Q: What does r²SCAN+rVV10 give for Tl2CdI2F2 [I4/mmm]?
A: The mean net atomic charge of Tl from Bader analysis is 0.69 e, the mean net atomic charge of Cd from Bader analysis is 1.25 e, the mean net atomic charge of I from Bader analysis is -0.51 e and the mean net atomic charge of F from Bader analysis is -0.81 e.

Q: What does r²SCAN+U give for Fe$_{5}$V(PO$_{4}$)$_{6}$ [P1, No. 1]?
A: The V-site V$_{zz}$ is -10.1 ×10²¹ V/m², the asymmetry parameter of the electric field gradient at V is 0.02, the absolute value of the nuclear quadrupole coupling constant of vanadium is 12.7 MHz and the highest NQR transition frequency for V is 2.72 MHz.

Task: estimate the r2SCAN result for ScPt$_{2}$Si$_{2}$ [C2/m, No. 12].
Answer: reflectivity (450 nm) 43 %, reflectivity (550 nm) 47 %, reflectivity (633 nm) 51 % and reflectivity (650 nm) 52 %

Task: estimate the PET-MAD-S 1.6 (machine-learned potential) result for MgAg$_{2}$GeSe$_{4}$ [I$\bar{4}$, No. 82].
Answer: lowest optical phonon frequency at Γ (imaginary shown as negative) 22.11 cm-1, lattice thermal conductivity at 300 K, averaged over x, y and z 0.590 W m⁻¹ K⁻¹, lattice thermal conductivity κ$_{⊥}$ (normal to c) at 300 K 0.605 W m⁻¹ K⁻¹, c-axis lattice thermal conductivity at 300 K 0.559 W m⁻¹ K⁻¹ and isotropic average of the lattice thermal conductivity tensor at 300 K in the absence of isotopic disorder 0.594 W m⁻¹ K⁻¹

Q: What does r2SCAN give for Na$_{2}$P$_{3}$ [Fmmm, No. 69]?
A: The hole mass along the a-axis is 0.42 m_0, the effective mass of holes in the b direction is 0.50 m_0 and the m$_{h}$* along c is 3.0 m_0.

Q: What does r2SCAN give for ilmenite nickel titanate?
A: The calculated lowest direct bandgap is 2.43 eV.

Q: What does Boltzmann equation in r²SCAN give for ilmenite-type magnesium metagermanate (temperature: 300)?
A: The r2SCAN direction-averaged lattice thermal conductivity κ$_{L}$ at 300 K is 16.96 W m⁻¹ K⁻¹, the lowest directional κ$_{L}$ at 300 K (r2SCAN, phonon BTE) is 14.66 W m⁻¹ K⁻¹, the anisotropy factor κ$_{lat}$(max)/κ$_{lat}$(min) at T = 300 K from the BTE with the r2SCAN meta-GGA is 1.24, the average phonon linewidth-to-frequency ratio at 300 K from the Boltzmann transport equation with r2SCAN is 1.16 % and the off-diagonal fraction κ$_{OD}$/κ$_{L}$ at 300 K (BTE, r2SCAN) is 2.15 %.

Task: estimate the PBEsol result for a neutral Ir vacancy (site 1 of 3) in La2Ir4CuGa3 [P-4m2] (30-atom cell).
Answer: density of states within about 0.4 eV of the Fermi energy 0.505 states/eV per atom